Crystal  Symmetry  expt.  Theory  Result
Sr2LaSbO6  R-3  Sr2LaSbO6 (cubic, Fm-3m): density 5.91 g/cm³  r2SCAN  G 49.4 GPa; Young's modulus of elasticity 131 GPa; Poisson ratio (ν) 0.33; mass density 5.80 g/cm³; bulk modulus B 125 GPa; Ranganathan–Ostoja-Starzewski anisotropy index 1.1
rhombohedral thallium hexafluoroantimonate  R-3m  -  r2SCAN  G 7.6 GPa; Young's modulus of elasticity 20.3 GPa; Poisson ratio (ν) 0.34; mass density 5.46 g/cm³; bulk modulus B 21.0 GPa; Ranganathan–Ostoja-Starzewski anisotropy index 1.8
orthorhombic Hf3PdPt2In2Al  Amm2  -  r2SCAN  G 71.2 GPa; Young's modulus of elasticity 185 GPa; Poisson ratio (ν) 0.30; mass density 12.8 g/cm³; bulk modulus B 152 GPa; Ranganathan–Ostoja-Starzewski anisotropy index 0.54
Heusler MgPd2In  -  -  r2SCAN  G 36.1 GPa; Young's modulus of elasticity 98.7 GPa; Poisson ratio (ν) 0.37; mass density 8.81 g/cm³; bulk modulus B 123 GPa; Ranganathan–Ostoja-Starzewski anisotropy index 3.9
TaWB  Cmcm  -  r2SCAN  G 194 GPa; Young's modulus of elasticity 481 GPa; Poisson ratio (ν) 0.24; mass density 16.2 g/cm³; bulk modulus B 309 GPa; Ranganathan–Ostoja-Starzewski anisotropy index 0.04
tetragonal Hg5Al2Te8  I-4m2  -  r2SCAN+rVV10  G 15 GPa; Young's modulus of elasticity 38 GPa
Nb10C7  C2/m  -  r2SCAN  G 137 GPa; Young's modulus of elasticity 345 GPa
wurtzite-derived cadmium germanium nitride  -  -  r2SCAN  G 76 GPa; Young's modulus of elasticity 196 GPa
monoclinic C6H8Be2F6N4  C2/c  -  r2SCAN+rVV10  G 12.1 GPa; Young's modulus of elasticity 31.5 GPa; Poisson ratio (ν) 0.30; mass density 1.96 g/cm³; bulk modulus B 25.5 GPa; Ranganathan–Ostoja-Starzewski anisotropy index 1.4
CaN  C2/m  -  r2SCAN  G 37.2 GPa; Young's modulus of elasticity 91.4 GPa; Poisson ratio (ν) 0.23; mass density 2.56 g/cm³; bulk modulus B 52.7 GPa; Ranganathan–Ostoja-Starzewski anisotropy index 0.80
cubic La6Mg23Si  Fm-3m  -  r2SCAN  G 21.2 GPa; Young's modulus of elasticity 53.9 GPa; Poisson ratio (ν) 0.27; mass density 2.99 g/cm³; bulk modulus B 39.6 GPa; Ranganathan–Ostoja-Starzewski anisotropy index 1.1
orthorhombic Ba2CrN3  Cmce  -  r2SCAN  G 37 GPa; Young's modulus of elasticity 96 GPa